First-principles data

crystal & space group & case & theory & result \\
\hline
ZnSnF6 & R-3 & - & HSE06 & theoretical band gap 6.36 eV \\
Tb2Au2In & P4/mbm & neutral Au vacancy, Au-rich & r2SCAN & unrelaxed formation energy 1.93 eV \\